Cs3Rb(O2)4 [I-42m] | r2SCAN (remark: the magnetic order is undecided) | maximum on-site magnetic moment: 0.32 Bohr magnetons | magnetisation μ_0M: 0.00 T | lowest energy among non-FM spin configurations, referenced to FM: -1 meV per magnetic atom
trigonal Mg5CrAs4 [P-3m1, #164] | r2SCAN+rVV10 (remark: the magnetic order is undecided) | maximum on-site magnetic moment: 3.55 Bohr magnetons | magnetisation μ_0M: 0.23 T | abs((N_↑ − N_↓)/(N_↑ + N_↓)) at E_F: 100 % | lowest energy among non-FM spin configurations, referenced to FM: 0.0 meV per magnetic atom
tetragonal TcCoGa [I4mm, #107] | r2SCAN | maximum on-site magnetic moment: 1.15 Bohr magnetons | magnetisation μ_0M: 0.397 T | abs((N_↑ − N_↓)/(N_↑ + N_↓)) at E_F: 63 % | lowest energy among non-FM spin configurations, referenced to FM: 23 meV per magnetic atom
hexagonal U5Ge4 [P6_3/mcm, #193] | r2SCAN | maximum on-site magnetic moment: 2.69 Bohr magnetons | magnetisation μ_0M: 0.83 T | abs((N_↑ − N_↓)/(N_↑ + N_↓)) at E_F: 76 % | lowest energy among non-FM spin configurations, referenced to FM: 19 meV per magnetic atom
tetragonal CoNi6Al [P4/mmm, #123] | r2SCAN | maximum on-site magnetic moment: 2.10 Bohr magnetons | magnetisation μ_0M: 0.72 T | abs((N_↑ − N_↓)/(N_↑ + N_↓)) at E_F: 63 % | lowest energy among non-FM spin configurations, referenced to FM: 17 meV per magnetic atom
tetragonal CaNi5N4 [P-4m2, #115] | r2SCAN | maximum on-site magnetic moment: 0.97 Bohr magnetons | magnetisation μ_0M: 0.18 T | abs((N_↑ − N_↓)/(N_↑ + N_↓)) at E_F: 53 % | lowest energy among non-FM spin configurations, referenced to FM: -13 meV per magnetic atom
triclinic Ga2IrO5 [P-1, #2] | r2SCAN | maximum on-site magnetic moment: 0.42 Bohr magnetons | magnetisation μ_0M: 0.00 T | lowest energy among non-FM spin configurations, referenced to FM: -13 meV per magnetic atom
orthorhombic Na2OsF7 [Pnna, #52] | r2SCAN (remark: the magnetic order is undecided) | maximum on-site magnetic moment: 0.48 Bohr magnetons | magnetisation μ_0M: 0.00 T | lowest energy among non-FM spin configurations, referenced to FM: -1 meV per magnetic atom
MnCo2In4 [P4/mmm] | r2SCAN | maximum on-site magnetic moment: 3.70 Bohr magnetons | magnetisation μ_0M: 0.00 T | abs((N_↑ − N_↓)/(N_↑ + N_↓)) at E_F: 0.00 % | lowest energy among non-FM spin configurations, referenced to FM: -76 meV per magnetic atom
monoclinic MnPdGe2 [P2_1/m, #11] | r2SCAN | maximum on-site magnetic moment: 3.14 Bohr magnetons | magnetisation μ_0M: 0.00 T | abs((N_↑ − N_↓)/(N_↑ + N_↓)) at E_F: 0.00 % | lowest energy among non-FM spin configurations, referenced to FM: -82 meV per magnetic atom
tetragonal Ca4MnO5 [I4/m, #87] | r2SCAN | maximum on-site magnetic moment: 4.27 Bohr magnetons | magnetisation μ_0M: 0.00 T | lowest energy among non-FM spin configurations, referenced to FM: -18 meV per magnetic atom
triclinic CaNiMoO6 [P-1, #2] | r2SCAN+U | maximum on-site magnetic moment: 1.63 Bohr magnetons | magnetisation μ_0M: 0.00 T | lowest energy among non-FM spin configurations, referenced to FM: -4 meV per magnetic atom
triclinic LaMn3AlN4 [P-1, #2] | r2SCAN | maximum on-site magnetic moment: 3.53 Bohr magnetons | magnetisation μ_0M: 0.00 T | lowest energy among non-FM spin configurations, referenced to FM: -391 meV per magnetic atom
HoMn2 [P63/mmc] | r2SCAN (remark: 4f moments left out) | maximum on-site magnetic moment: 3.85 Bohr magnetons | magnetisation μ_0M: 0.00 T | abs((N_↑ − N_↓)/(N_↑ + N_↓)) at E_F: 0.00 % | lowest energy among non-FM spin configurations, referenced to FM: -268 meV per magnetic atom [lab value: saturation moment per atom = 2.5 μB (C14 hexagonal Laves, 4 K, net of Ho and Mn sublattices, neutron profile refinement)]
orthorhombic Hf4Fe2In5 [Pbam, #55] | r2SCAN | maximum on-site magnetic moment: 1.62 Bohr magnetons | magnetisation μ_0M: 0.00 T | abs((N_↑ − N_↓)/(N_↑ + N_↓)) at E_F: 0.00 % | lowest energy among non-FM spin configurations, referenced to FM: -11 meV per magnetic atom
monoclinic Sr2CeTaO6 [C2/m, #12] | r2SCAN+U (remark: the magnetic order is undecided) | maximum on-site magnetic moment: 0.93 Bohr magnetons | magnetisation μ_0M: 0.08 T | lowest energy among non-FM spin configurations, referenced to FM: 0.0 meV per magnetic atom